Simulation summary

CoScTe (space group P4/nmm, No. 129) was studied in SevenNet-l3i5 (machine-learned potential), where its unit cell volume equals 119.8 Å³ and its number of formula units Z equals 2.

ScSiTe₃ (space group P3̄1m, No. 162) was studied in r²SCAN+rVV10, where its unit cell volume (Z = 2) equals 307.4 Å³.